{"compound": "La₃OY", "space_group": "Pm3̄m, no. 221", "method": "r2SCAN+SOC", "unit cell volume [Å³]": 140.0, "number of atoms in the cell": 5, "volume per atom [Å³]": 28.01}
{"compound": "Al₃Pd", "space_group": "P6₃/mmc, no. 194", "method": "DFT (PBEsol)", "unit cell volume [Å³]": 127.7, "number of formula units Z": 2}
{"compound": "CdMgSe₂", "space_group": "R3m, no. 160", "method": "DFT-LDA", "unit cell volume (hexagonal axes) [Å³]": 322.5, "number of formula units Z": 3}
{"compound": "Mg3ZnS4", "space_group": "Pmn21", "method": "r2SCAN meta-GGA", "unit cell volume [Å³]": 350.6, "number of formula units Z": 2}
{"compound": "HgIn₆Te₄", "space_group": "P1̄, no. 2", "method": "r2SCAN+rVV10", "unit cell volume (11 atoms) [Å³]": 334.7, "volume per atom [Å³]": 30.43}
{"compound": "In₂Rh", "space_group": "I4/mcm, no. 140", "method": "N12", "unit cell volume (Z = 4) [Å³]": 234.3}
{"compound": "As₂Se₃", "space_group": "C2/m, no. 12", "method": "PBEsol+D3", "unit cell volume [Å³]": 439.4, "number of formula units Z": 4, "volume per atom [Å³]": 21.97}
{"compound": "In₂SSe", "space_group": "P6̄m2, no. 187", "method": "r2SCAN+D3(BJ)", "unit cell volume [Å³]": 224.4, "number of formula units Z": 2}